DFT results

- MgSnAsP [I212121]: a learned potential, harmonic, on a structure that the potential relaxed and DFT didn't upper-to-lower edge frequency ratio of the lowest phonon band gap (machine-learning potential, 1 if no gap) 1.05, zero-point vibrational energy (ZPVE) from a machine-learning interatomic potential 38.6 meV/atom, vibrational contribution to the entropy at T = 298 K (ML potential) 122.8 J/(mol K)
- dihafnium silicide (Hf2Si) [#140]: a learned potential, harmonic, on a structure that the potential relaxed and DFT didn't upper-to-lower edge frequency ratio of the lowest phonon band gap (machine-learning potential, 1 if no gap) 1.61, zero-point vibrational energy (ZPVE) from a machine-learning interatomic potential 35.0 meV/atom, vibrational contribution to the entropy at T = 298 K (ML potential) 95.1 J/(mol K)
- TaWSiP [Imm2]: a learned potential, harmonic, on a structure that the potential relaxed and DFT didn't upper-to-lower edge frequency ratio of the lowest phonon band gap (machine-learning potential, 1 if no gap) 1.62, zero-point vibrational energy (ZPVE) from a machine-learning interatomic potential 48.6 meV/atom, vibrational contribution to the entropy at T = 298 K (ML potential) 98.0 J/(mol K)
- Na4Li2Fe3P4O16 [#122]: a learned potential, harmonic, on a structure that the potential relaxed and DFT didn't upper-to-lower edge frequency ratio of the lowest phonon band gap (machine-learning potential, 1 if no gap) 1.03, zero-point vibrational energy (ZPVE) from a machine-learning interatomic potential 81.2 meV/atom, vibrational contribution to the entropy at T = 298 K (ML potential) 560 J/(mol K)
- Nb7Ge [#210]: PET-MAD, harmonic, on a structure that the potential relaxed and DFT didn't upper-to-lower edge frequency ratio of the lowest phonon band gap (machine-learning potential, 1 if no gap) 1, zero-point vibrational energy (ZPVE) from a machine-learning interatomic potential 26.5 meV/atom, vibrational contribution to the entropy at T = 298 K (ML potential) 288.0 J/(mol K)
- Sr3LaO4 [#221]: a learned potential, harmonic, on a structure that the potential relaxed and DFT didn't upper-to-lower edge frequency ratio of the lowest phonon band gap (machine-learning potential, 1 if no gap) 1.06, zero-point vibrational energy (ZPVE) from a machine-learning interatomic potential 42.0 meV/atom, vibrational contribution to the entropy at T = 298 K (ML potential) 212.8 J/(mol K)
- YCoB2O6 [#19]: PET-MAD, harmonic, on a structure that the potential relaxed and DFT didn't upper-to-lower edge frequency ratio of the lowest phonon band gap (machine-learning potential, 1 if no gap) 1.01, zero-point vibrational energy (ZPVE) from a machine-learning interatomic potential 101.2 meV/atom, vibrational contribution to the entropy at T = 298 K (ML potential) 122 J/(mol K)
- Sn2MoO4 [#84]: PET-MAD, harmonic, on a structure that the potential relaxed and DFT didn't upper-to-lower edge frequency ratio of the lowest phonon band gap (machine-learning potential, 1 if no gap) 1.04, zero-point vibrational energy (ZPVE) from a machine-learning interatomic potential 56.6 meV/atom, vibrational contribution to the entropy at T = 298 K (ML potential) 165.9 J/(mol K)
- Nb3Ge5 [#121]: PET-MAD, harmonic, on a structure that the potential relaxed and DFT didn't upper-to-lower edge frequency ratio of the lowest phonon band gap (machine-learning potential, 1 if no gap) 1.03, zero-point vibrational energy (ZPVE) from a machine-learning interatomic potential 34.4 meV/atom, vibrational contribution to the entropy at T = 298 K (ML potential) 240.8 J/(mol K)
- Sc4Mg3Ag3 [#99]: PET-MAD, harmonic, on a structure that the potential relaxed and DFT didn't upper-to-lower edge frequency ratio of the lowest phonon band gap (machine-learning potential, 1 if no gap) 1, zero-point vibrational energy (ZPVE) from a machine-learning interatomic potential 27.7 meV/atom, vibrational contribution to the entropy at T = 298 K (ML potential) 372 J/(mol K)
- Sc6V24C25 [#12]: a learned potential, harmonic, on a structure that the potential relaxed and DFT didn't upper-to-lower edge frequency ratio of the lowest phonon band gap (machine-learning potential, 1 if no gap) 1.13, zero-point vibrational energy (ZPVE) from a machine-learning interatomic potential 82.7 meV/atom, vibrational contribution to the entropy at T = 298 K (ML potential) 732 J/(mol K)
- Ca2LaTaO6 [#7]: a learned potential, harmonic, on a structure that the potential relaxed and DFT didn't upper-to-lower edge frequency ratio of the lowest phonon band gap (machine-learning potential, 1 if no gap) 1.02, zero-point vibrational energy (ZPVE) from a machine-learning interatomic potential 60.0 meV/atom, vibrational contribution to the entropy at T = 298 K (ML potential) 215 J/(mol K)
- Na2MgMnF6 [#11]: a learned potential, harmonic, on a structure that the potential relaxed and DFT didn't upper-to-lower edge frequency ratio of the lowest phonon band gap (machine-learning potential, 1 if no gap) 1, zero-point vibrational energy (ZPVE) from a machine-learning interatomic potential 47.9 meV/atom, vibrational contribution to the entropy at T = 298 K (ML potential) 247 J/(mol K)
- In32Sn7TeS32 [#146]: a learned potential, harmonic, on a structure that the potential relaxed and DFT didn't upper-to-lower edge frequency ratio of the lowest phonon band gap (machine-learning potential, 1 if no gap) 1.09, zero-point vibrational energy (ZPVE) from a machine-learning interatomic potential 32.6 meV/atom, vibrational contribution to the entropy at T = 298 K (ML potential) 2556 J/(mol K)
- ZrO(C2O4) [C2/c]: PET-MAD, harmonic, on a structure that the potential relaxed and DFT didn't upper-to-lower edge frequency ratio of the lowest phonon band gap (machine-learning potential, 1 if no gap) 1.11, zero-point vibrational energy (ZPVE) from a machine-learning interatomic potential 106.2 meV/atom, vibrational contribution to the entropy at T = 298 K (ML potential) 129.6 J/(mol K)
- ZnAlSbTe [#31]: a learned potential, harmonic, on a structure that the potential relaxed and DFT didn't upper-to-lower edge frequency ratio of the lowest phonon band gap (machine-learning potential, 1 if no gap) 1.08, zero-point vibrational energy (ZPVE) from a machine-learning interatomic potential 31.0 meV/atom, vibrational contribution to the entropy at T = 298 K (ML potential) 145.2 J/(mol K)
- MnScThO5 [#12]: PET-OMat, harmonic, on a structure that the potential relaxed and DFT didn't upper-to-lower edge frequency ratio of the lowest phonon band gap (machine-learning potential, 1 if no gap) 1, zero-point vibrational energy (ZPVE) from a machine-learning interatomic potential 61.4 meV/atom, vibrational contribution to the entropy at T = 298 K (ML potential) 158.4 J/(mol K)
- Pt8Si3B [Cm], element: B: a learned potential, harmonic, on a structure that the potential relaxed and DFT didn't upper-to-lower edge frequency ratio of the lowest phonon band gap (machine-learning potential, 1 if no gap) 1.68, zero-point vibrational energy (ZPVE) from a machine-learning interatomic potential 38.8 meV/atom, vibrational contribution to the entropy at T = 298 K (ML potential) 374 J/(mol K), average vibrational frequency of B from a machine-learning potential 456 1/cm, rms displacement of B along one axis at 298 K from a machine-learned potential 0.085 Å
- MgSi2Se5 [#51]: PET-MAD, harmonic, on a structure that the potential relaxed and DFT didn't upper-to-lower edge frequency ratio of the lowest phonon band gap (machine-learning potential, 1 if no gap) 1.12, zero-point vibrational energy (ZPVE) from a machine-learning interatomic potential 37.9 meV/atom, vibrational contribution to the entropy at T = 298 K (ML potential) 260.8 J/(mol K)
- Ca2Ga(CN2)2N [#8]: PET-MAD, harmonic, on a structure that the potential relaxed and DFT didn't upper-to-lower edge frequency ratio of the lowest phonon band gap (machine-learning potential, 1 if no gap) 1.05, zero-point vibrational energy (ZPVE) from a machine-learning interatomic potential 93.2 meV/atom, vibrational contribution to the entropy at T = 298 K (ML potential) 178 J/(mol K)
- Zr2Se3S3 [Pm]: a learned potential, harmonic, on a structure that the potential relaxed and DFT didn't upper-to-lower edge frequency ratio of the lowest phonon band gap (machine-learning potential, 1 if no gap) 1.16, zero-point vibrational energy (ZPVE) from a machine-learning interatomic potential 37.6 meV/atom, vibrational contribution to the entropy at T = 298 K (ML potential) 243.2 J/(mol K)
- PtIn2Se5 [#119]: PET-MAD, harmonic, on a structure that the potential relaxed and DFT didn't upper-to-lower edge frequency ratio of the lowest phonon band gap (machine-learning potential, 1 if no gap) 1, zero-point vibrational energy (ZPVE) from a machine-learning interatomic potential 25.9 meV/atom, vibrational contribution to the entropy at T = 298 K (ML potential) 308.0 J/(mol K)
- GaSi5 [P-3m1]: PET-MAD, harmonic, on a structure that the potential relaxed and DFT didn't upper-to-lower edge frequency ratio of the lowest phonon band gap (machine-learning potential, 1 if no gap) 1, zero-point vibrational energy (ZPVE) from a machine-learning interatomic potential 55.1 meV/atom, vibrational contribution to the entropy at T = 298 K (ML potential) 138.0 J/(mol K)
- δ-AuSn [#194], element: Au: a learned potential, harmonic, on a structure that the potential relaxed and DFT didn't upper-to-lower edge frequency ratio of the lowest phonon band gap (machine-learning potential, 1 if no gap) 1, zero-point vibrational energy (ZPVE) from a machine-learning interatomic potential 17.7 meV/atom, vibrational contribution to the entropy at T = 298 K (ML potential) 95.4 J/(mol K), average vibrational frequency of Au from a machine-learning potential 83 1/cm, rms displacement of Au along one axis at 298 K from a machine-learned potential 0.115 Å [measured: standard entropy = 23.22 cal/(mol K) (298.15 K)]
- Cr3GeB4 [#187]: a learned potential, harmonic, on a structure that the potential relaxed and DFT didn't upper-to-lower edge frequency ratio of the lowest phonon band gap (machine-learning potential, 1 if no gap) 1.04, zero-point vibrational energy (ZPVE) from a machine-learning interatomic potential 83.8 meV/atom, vibrational contribution to the entropy at T = 298 K (ML potential) 122.4 J/(mol K)
- Ba9Sn5Br16 [#166]: a learned potential, harmonic, on a structure that the potential relaxed and DFT didn't upper-to-lower edge frequency ratio of the lowest phonon band gap (machine-learning potential, 1 if no gap) 1, zero-point vibrational energy (ZPVE) from a machine-learning interatomic potential 16.3 meV/atom, vibrational contribution to the entropy at T = 298 K (ML potential) 1458 J/(mol K)
- BaSrHf2N4 [#11]: PET-MAD, harmonic, on a structure that the potential relaxed and DFT didn't upper-to-lower edge frequency ratio of the lowest phonon band gap (machine-learning potential, 1 if no gap) 1.02, zero-point vibrational energy (ZPVE) from a machine-learning interatomic potential 53.4 meV/atom, vibrational contribution to the entropy at T = 298 K (ML potential) 207.2 J/(mol K)
- Ga2AlN3 [Cmc21]: a learned potential, harmonic, on a structure that the potential relaxed and DFT didn't upper-to-lower edge frequency ratio of the lowest phonon band gap (machine-learning potential, 1 if no gap) 1.03, zero-point vibrational energy (ZPVE) from a machine-learning interatomic potential 86.6 meV/atom, vibrational contribution to the entropy at T = 298 K (ML potential) 81.6 J/(mol K)
- BaTa2Si4O14 [#7]: a learned potential, harmonic, on a structure that the potential relaxed and DFT didn't upper-to-lower edge frequency ratio of the lowest phonon band gap (machine-learning potential, 1 if no gap) 1.06, zero-point vibrational energy (ZPVE) from a machine-learning interatomic potential 88.8 meV/atom, vibrational contribution to the entropy at T = 298 K (ML potential) 363 J/(mol K)
- iron(III) vanadate (FeVO4) [#12]: a learned potential, harmonic, on a structure that the potential relaxed and DFT didn't upper-to-lower edge frequency ratio of the lowest phonon band gap (machine-learning potential, 1 if no gap) 1.03, zero-point vibrational energy (ZPVE) from a machine-learning interatomic potential 73.1 meV/atom, vibrational contribution to the entropy at T = 298 K (ML potential) 106.2 J/(mol K)
- SrCuS2O6 [#4]: PET-OMat, harmonic, on a structure that the potential relaxed and DFT didn't upper-to-lower edge frequency ratio of the lowest phonon band gap (machine-learning potential, 1 if no gap) 1.05, zero-point vibrational energy (ZPVE) from a machine-learning interatomic potential 77.7 meV/atom, vibrational contribution to the entropy at T = 298 K (ML potential) 227 J/(mol K)
- Ca48SnGe7O64 [#225]: a learned potential, harmonic, on a structure that the potential relaxed and DFT didn't upper-to-lower edge frequency ratio of the lowest phonon band gap (machine-learning potential, 1 if no gap) 1, zero-point vibrational energy (ZPVE) from a machine-learning interatomic potential 61.5 meV/atom, vibrational contribution to the entropy at T = 298 K (ML potential) 2172 J/(mol K)